First-principles data

r²SCAN run on Zr4SiC3 (P6_3/mmc), (0001) slab finished: surface formation energy = 2.24 J/m2
PBEsol run on Cr2VTe4 (C2/m) finished: majority-spin plasma energy = 1.8 eV, majority-spin electronic density of states N_↑(E_F) = 0.33 per eV per atom, majority-spin electron–phonon coupling constant λ = 0.85, spin-resolved λ_tr for the majority channel = 0.88, plasma frequency of the minority-spin carriers = 1.5 eV, N(E_F) for minority spin = 0.22 per eV per atom
HSE06+BSE run on InAlCl6 (C2) finished: binding energy E_b of the lowest-energy direct exciton = 1.296 eV, photon energy of the first optically allowed exciton resonance = 4.292 eV, E_onset (α = 10 μm⁻¹) = 4.244 eV, optical reflectance for 589 nm light = 10.08 %, refractive index at a wavelength of 589 nm = 1.930
r2SCAN+rVV10 run on PdAu3I8 (C2/m) finished: plasma energy ħω_p = 2.73 eV, rms electron group velocity at E_F = 4.51 ×10⁵ m/s, product of resistivity and mean free path = 31.3 ×10⁻¹⁶ Ω m², plasma frequency along the direction where it is lowest = 0.20 eV, maximum plasma energy ħω_p = 3.54 eV, ρ × λ (best axis) = 19.0 ×10⁻¹⁶ Ω m²
r²SCAN run on Y2Pd4Ga3Ge (P-4m2) finished: density of states at the Fermi level = 0.47 per eV per atom
r2SCAN+rVV10 run on LaSbTe (I4/mmm) finished: average Bader volume per La atom = 22.5 Å³, average Bader volume per Sb atom = 32.1 Å³, average Bader volume per Te atom = 38.6 Å³
r2SCAN+U+rVV10 run on Rb3Ag2NiCl8 (P-3m1) finished: Fermi-level DOS projected onto Ag 4d orbitals (per eV per Ag atom) = 0.34, Fermi-level DOS projected onto Ni 3d orbitals (per eV per Ni atom) = 0.15, Fermi-level DOS projected onto Cl 3p orbitals (per eV per Cl atom) = 0.20
r2SCAN+U run on GaAlCrF6 (C2) finished: net magnetization = 0.44 Bohr magnetons per atom